Calculated properties

Au6Ca2Sb [P-3m1] / DFT-r2SCAN / volume of the unit cell 196.1 Å³ / number of atoms in the cell 9